{"formula": "Y2Ni3RhSi4", "sg": "P-4m2", "xc": "r2SCAN", "remark": "metallic, and in good metals electrons carry most of the heat", "B/G ratio": 1.89, "longitudinal wave velocity [km s⁻¹]": 6.50, "sound velocity vT (shear mode) [km s⁻¹]": 3.62, "average speed of sound [km s⁻¹]": 4.03, "Debye temperature [K]": 487, "minimum lattice thermal conductivity [W/m-K]": 1.3}
{"formula": "Ca3Cu2", "sg": "P4/mbm", "case": "substitutional sodium on the calcium site (6-fold site), 1 in every 18 substituted", "xc": "rev-vdW-DF2", "mean density of states in a window of roughly ±0.4 eV centred on EF [states/eV per atom]": 0.659}
{"formula": "AsS2", "sg": "P-3m1", "xc": "r²SCAN+rVV10", "mean density of states in a window of roughly ±0.2 eV centred on EF [states/eV per atom]": 0.438, "average electron speed at the Fermi level [10⁵ m/s]": 5.022}
{"formula": "Ba3Pt2ZrO9", "sg": "P63/mmc", "case": "300 K", "xc": "r2SCAN", "lattice contribution to the thermal conductivity [W/m-K]": 3.4, "isotopically pure lattice thermal conductivity [W/m-K]": 3.5, "lattice thermal conductivity including grain-boundary scattering (100 nm grains) [W/m-K]": 2.8, "lattice thermal diffusivity αL [mm²/s]": 1.5, "volumetric heat capacity at constant volume [MJ/(m³ K)]": 2.34, "heat-capacity-weighted phonon–phonon linewidth in per cent of frequency": 1.9}
{"formula": "amorphous ZrO2", "case": "As on O's site, mean over sites", "xc": "HSE06", "remark": "this method missed its lab check; a learned potential made the glass; only 3 of 6 sites gave a value", "vertical charge transition level above the VBM, charge +1 to 0 [eV]": 5.01, "vertical charge transition level below the CBM, charge +1 to 0 [eV]": 0.25}
{"formula": "Zr2Co", "sg": "I4/mcm", "xc": "r2SCAN", "largest magnetic moment from the spin density integrated over an atomic sphere [μ_B]": 0.87}
{"formula": "K2AgSbCl6", "sg": "P-1", "xc": "r²SCAN+rVV10", "energy above the hull (EAH) [meV atom⁻¹]": 27, "cohesive energy [eV per atom]": 3.07, "D_calc [g/cm3]": 3.11, "formation energy with SOC [eV per atom]": -1.492}
{"formula": "V3Al2C", "sg": "P4132", "xc": "r2SCAN", "reflectance at a wavelength of 450 nm [%]": 49, "reflectance at a wavelength of 550 nm [%]": 48, "reflectance at a wavelength of 633 nm [%]": 51, "reflectance at a wavelength of 650 nm [%]": 51}
{"formula": "CsAlH2", "sg": "Cmcm", "xc": "r2SCAN", "me* [m_0]": 0.32}
{"formula": "LaPtPdAl2", "sg": "P4/nmm", "case": "(100) surface, 4.4 Å film", "xc": "r2SCAN", "mean distance to the closest neighbouring atom [Å]": 2.556, "separation of the film's two opposite outermost atomic planes [Å]": 3.176, "shortest nearest-neighbor distance [Å]": 2.427}
{"formula": "Cu2GeSe3", "sg": "Cc", "case": "300 K", "xc": "r2SCAN", "lattice contribution to the thermal conductivity [W/m-K]": 4.5, "isotopically pure lattice thermal conductivity [W/m-K]": 4.5, "lattice thermal conductivity including grain-boundary scattering (100 nm grains) [W/m-K]": 2.1, "lattice thermal diffusivity αL [mm²/s]": 2.5, "volumetric heat capacity at constant volume [MJ/(m³ K)]": 1.83, "heat-capacity-weighted phonon–phonon linewidth in per cent of frequency": 3.1, "measured": "Cu2GeSe3 (low-temperature modification): thermal conductivity 2.4 W/(m K) (sample with excess chalcogen)"}
{"formula": "AlCrF6", "sg": "R-3", "xc": "r²SCAN+U", "energy above the hull (EAH) [meV atom⁻¹]": 6, "D_calc [g/cm3]": 3.58}
{"formula": "orthorhombic LiO2", "xc": "HSE06", "maximum on-site magnetic moment [μ_B]": 0.29, "magnetisation μ0M [T]": 0.00, "FM stabilisation energy against the most favourable competing order [meV per magnetic atom]": -26}
{"formula": "C8H10Br2MnN4O2", "sg": "C2/c", "xc": "r²SCAN+rVV10", "Néel point [K]": 6.3, "molecular-field ordering temperature [K]": 17, "Curie–Weiss temperature [K]": -17, "total magnon bandwidth W_mag [meV]": 1.8, "highest magnon speed [km s⁻¹]": 1.3, "slowest spin-wave velocity vsw [km s⁻¹]": 0.33}
{"formula": "C6H18Cl2CoN18O4", "sg": "P1", "xc": "r²SCAN+rVV10", "ΔE to next VB (same spin) [eV]": 0.89, "energy distance to the opposite-spin VBM [eV]": 0.62}
{"formula": "RbTlPdBr4", "sg": "Pmmm", "xc": "r²SCAN+rVV10", "energy offset between the first and second valence bands [eV]": 0.06}